crystal  system  method  remark  result
Bi in place of Si at the interface of C54-TiSi2(111) on Si(001)  1.12×10¹⁴ per cm²  HSE06  an idealized interface; the same calculation in r2SCAN failed its lab check  energy relative to the main interface site (in place of Si, in the interior of Si) 1.10 eV; energy relative to the main interface site (in place of Si, in the third atomic layer of Si) 0.10 eV; energy relative to the main interface site (in place of Si, in the second atomic layer of Si) 0.13 eV; energy relative to the main interface site (in place of Si, in the first atomic layer of Si) 0.00 eV; energy relative to the main interface site (in place of Si, in the interior of C54-TiSi2) 1.74 eV
Pd dopant on the interfacial Ti site of the TiSi(010)/Si(110) contact  incorporated dose: 1.59x10^14 at/cm2  r²SCAN  another sort of site lies lower; a nearly equal site gives another shift; the contact is strongly strained; an idealized interface; this method failed its lab check  energy relative to the main interface site (as an interstitial, in the interior of Si) 1.29 eV; energy relative to the main interface site (in place of Si, in the first atomic layer of Si) -0.78 eV; energy relative to the main interface site (in place of Ti, in the second atomic layer of TiSi) 0.00 eV; energy relative to the main interface site (in place of Ti, in the third atomic layer of TiSi) 0.52 eV; energy relative to the main interface site (in place of Ti, in the interior of TiSi) 0.75 eV
boron occupying the germanium site at the interface of GaAs grown on (001)-oriented germanium  incorporated dose: 1.55x10^14 at/cm2  HSE06  -  energy relative to the main interface site (in place of Ge, in the interior of Ge) 0.05 eV; energy relative to the main interface site (in place of Ge, in the second atomic layer of Ge) 0.00 eV; energy relative to the main interface site (in place of Ge, in the first atomic layer of Ge) 0.08 eV
Al_Si at the WSi2(110)/Si(111) interface  incorporated dose: 1.95x10^14 at/cm2  r²SCAN  the contact is strongly strained; an idealized interface; this method failed its lab check  energy relative to the main interface site (in place of Si, in the interior of Si) 1.30 eV; energy relative to the main interface site (in place of Si, in the sixth atomic layer of Si) 1.25 eV; energy relative to the main interface site (in place of Si, in the third atomic layer of Si) 1.03 eV; energy relative to the main interface site (in place of Si, in the first atomic layer of Si) 0.24 eV; energy relative to the main interface site (in place of Si, in the second atomic layer of WSi2) 0.00 eV; energy relative to the main interface site (in place of Si, in the interior of WSi2) 0.39 eV
In in place of Si at the interface of ZrSi2(010) on Si(001)  1.69×10¹⁴ per cm²  HSE06  the contact is strongly strained; an idealized interface; the same calculation in r2SCAN failed its lab check  energy relative to the main interface site (in place of Si, in the interior of Si) 1.09 eV; energy relative to the main interface site (in place of Si, in the third atomic layer of Si) 0.58 eV; energy relative to the main interface site (in place of Si, in the second atomic layer of ZrSi2) 0.00 eV; energy relative to the main interface site (in place of Si, in the interior of ZrSi2) -0.33 eV
substitutional Mg impurity (Al or In site) at the In0.5Al0.5As/InP(001) interface  incorporated dose: 1.43x10^14 at/cm2  HSE06  -  energy relative to the main interface site (in place of In, in the interior of InP) 0.07 eV; energy relative to the main interface site (in place of In, in the third atomic layer of InP) 0.01 eV; energy relative to the main interface site (in place of In, in the first atomic layer of InP) 0.00 eV; energy relative to the main interface site (in place of Al, in the interior of In0.5Al0.5As) -0.02 eV
N in place of Ge or Si at the interface of Ge on Si(001)  1.69×10¹⁴ per cm²  r²SCAN  another sort of site lies lower  energy relative to the main interface site (in place of Si, in the first atomic layer of Si) 0.27 eV; energy relative to the main interface site (in place of Ge, in the interior of Ge) 0.50 eV
As in place of Si at the interface of Al(001) on Si(001)  1.69×10¹⁴ per cm²  HSE06  the contact is strongly strained; a lone dopant may differ; an idealized interface; the same calculation in r2SCAN failed its lab check  energy relative to the main interface site (in place of Si, in the interior of Si) 1.50 eV; energy relative to the main interface site (in place of Si, in the third atomic layer of Si) 0.81 eV; energy relative to the main interface site (in place of Si, in the first atomic layer of Si) 0.00 eV